Calculated properties

Calculations on CaTeF6 (C2/m) with DFT (r2SCAN) yield a m$_{h}$* (∥ b) of 1.9 mₑ, a m$_{h}$* (2° from c) of 2.1 mₑ and a hole effective mass m$_{h}$* at 2° from the (100) normal of 2.3 mₑ.
With r²SCAN+rVV10, we obtain for Ba$_{3}$TiS$_{5}$ (I4/mcm) a m$_{h}$ (∥ ab) of 1.4 mₑ and a m*$_{h}$,∥c of 0.39 mₑ.
Calculations on Sr$_{2}$Sn (Pnma) with DFT (r2SCAN) yield a hole effective mass along a of 0.20 mₑ, a m$_{h}$* (∥ b) of 1.8 mₑ and a m*$_{h}$,∥c of 2.2 mₑ.
With r²SCAN+rVV10, we obtain for C$_{5}$H$_{8}$O$_{5}$ (C2) a m$_{h}$* (∥ b) of 3.7 mₑ and a m$_{h}$* (3° from c) of 4.7 mₑ.
With r²SCAN+rVV10, we obtain for Cs$_{2}$RhBr$_{4}$F$_{2}$ (I4/mmm) a m$_{h}$ (∥ ab) of 0.87 mₑ and a m*$_{h}$,∥c of 44 mₑ.
With DFT (r2SCAN), we obtain for Ag3Mg2SbO6 (P3112) a m$_{h}$ (∥ ab) of 1.9 mₑ and a m*$_{h}$,∥c of 1.8 mₑ.
With DFT (r2SCAN), we obtain for Li$_{5}$ThP$_{3}$ (Cmcm) a hole effective mass along a of 0.19 mₑ, a m*$_{h}$,∥c of 0.70 mₑ and a m$_{h}$* (∥ b) of 12 mₑ.
With DFT (r2SCAN), we obtain for Dy$_{6}$CrSi$_{2}$S$_{14}$ (P1) a hole mass 6° off the ab-plane normal of 8.0 mₑ, a hole effective mass at 8° from the b axis of 22 mₑ and a hole effective mass m$_{h}$* at 6° from the (100) normal of 25 mₑ.
With r²SCAN+rVV10, we obtain for PbSe2 (C2/m) a hole mass 6° off the a-axis of 0.60 mₑ, a m$_{h}$* (∥ b) of 0.77 mₑ and a hole mass 6° off the ab-plane normal of 3.0 mₑ.
With r²SCAN+U, we obtain for RbPbMoF$_{6}$ (Imma) a m*$_{h}$,∥c of 22 mₑ, a m$_{h}$* (∥ b) of 28 mₑ and a hole effective mass along a of 29 mₑ.
With DFT (r2SCAN), we obtain for LaAc$_{3}$Al$_{4}$O$_{12}$ (R-3m) a m$_{h}$ (∥ ab) of 1.7 mₑ and a m*$_{h}$,∥c of 2.0 mₑ.
Calculations on K$_{5}$Pb$_{2}$F$_{13}$ (C2/m) with DFT (r2SCAN) yield a m$_{h}$* (∥ b) of 7.1 mₑ.
With r²SCAN+rVV10, we obtain for Na$_{3}$Sr$_{2}$EuBiAs$_{2}$ (Amm2) a hole effective mass along a of 2.9 mₑ.
With r²SCAN+U, we obtain for Sr$_{4}$CuMn$_{2}$O$_{9}$ (P1) a hole effective mass along a of 7.7 mₑ.
Calculations on Rb2CaPu3O12 (C2) with DFT (r2SCAN) yield a m$_{h}$* (∥ b) of 4.0 mₑ.
Calculations on Na3Cd2CoO6 (C2/m) with r²SCAN+U yield a m$_{h}$* (∥ b) of 2.5 mₑ, a hole mass 7° off the a-axis of 5.0 mₑ and a hole mass 7° off the ab-plane normal of 10 mₑ.
With r²SCAN+rVV10, we obtain for CeCu2Cl6 (No. 146) a m$_{h}$ (∥ ab) of 12 mₑ.
Calculations on Cr$_{2}$P$_{5}$O$_{16}$ (P2/c) with r²SCAN+U yield a hole effective mass along a of 3.0 mₑ and a m$_{h}$* (∥ b) of 4.5 mₑ.
With DFT (r2SCAN), we obtain for Cs$_{2}$Zn$_{2}$Si$_{8}$O$_{19}$ (C2) a m$_{h}$* (∥ b) of 3.7 mₑ and a hole effective mass along a of 15 mₑ.
With r²SCAN+rVV10, we obtain for C$_{36}$H$_{42}$Cr (C2) a hole mass 12° off the ab-plane normal of 49 mₑ.
With r²SCAN+rVV10, we obtain for Al$_{2}$Te$_{2}$Se (Imm2) a hole effective mass along a of 0.41 mₑ, a m*$_{h}$,∥c of 1.6 mₑ and a m$_{h}$* (∥ b) of 19 mₑ.
With DFT (r2SCAN), we obtain for KBiO$_{2}$ (C2/c) a hole effective mass m$_{h}$* at 8° from the (100) normal of 0.67 mₑ, a m$_{h}$* (∥ b) of 1.9 mₑ and a m$_{h}$* (8° from c) of 4.5 mₑ.
With DFT (r2SCAN), we obtain for calcium peroxide (C2/c) a hole mass 12° off the a-axis of 0.85 mₑ, a hole mass 12° off the ab-plane normal of 2.0 mₑ and a m$_{h}$* (∥ b) of 3.4 mₑ.
With DFT (r2SCAN), we obtain for MgAl$_{2}$(AsO$_{4}$)$_{2}$(OH)$_{2}$·8H$_{2}$O (P-1) a hole mass 12° off the a-axis of 3.5 mₑ, a hole effective mass at 9° from the b axis of 7.8 mₑ and a hole mass 4° off the ab-plane normal of 27 mₑ.
With DFT (r2SCAN), we obtain for SrCd$_{2}$UO$_{6}$ (R3) a m$_{h}$ (∥ ab) of 5.5 mₑ and a m*$_{h}$,∥c of 7.8 mₑ.
With DFT (r2SCAN), we obtain for Ba$_{3}$IrO$_{6}$ (C2/m) a m$_{h}$* (∥ b) of 2.4 mₑ, a hole effective mass m$_{h}$* at 27° from the (100) normal of 6.2 mₑ and a m$_{h}$* (27° from c) of 7.3 mₑ.
Calculations on YWN$_{3}$ (R3c) with DFT (r2SCAN) yield a m$_{h}$ (∥ ab) of 1.5 mₑ and a m*$_{h}$,∥c of 1.5 mₑ.
With r²SCAN+rVV10, we obtain for AcSbOS2 (P4/nmm) a m$_{h}$ (∥ ab) of 0.088 mₑ and a m*$_{h}$,∥c of 8.9 mₑ.
Calculations on Na3VF6 (P21/c) with r²SCAN+U yield a hole effective mass m$_{h}$* at 22° from the (100) normal of 41 mₑ.
With r²SCAN+rVV10, we obtain for CsReO$_{2}$F$_{4}$ (P-42$_{1}$m) a m*$_{h}$,∥c of 17 mₑ.
With r²SCAN+rVV10, we obtain for Na$_{4}$SnSe$_{4}$ (P-42$_{1}$c) a m$_{h}$ (∥ ab) of 0.97 mₑ and a m*$_{h}$,∥c of 1.5 mₑ.
With DFT (r2SCAN), we obtain for BaTa$_{2}$N$_{4}$ (Cc) a m*$_{h}$,∥c of 1.7 mₑ, a m$_{h}$* (∥ b) of 6.8 mₑ and a m$_{h}$* (⊥ bc plane) of 6.8 mₑ.